First-principles data

compound & space group & theory & result \\
\hline
Rb3Sn2(SO4)2Cl3 & C2/m & r²SCAN & formation energy per atom -1.76 eV per atom \\
V2O5 & Pnma & r2SCAN+D4 & G-modulus 34 GPa; elastic modulus (E) 83 GPa \\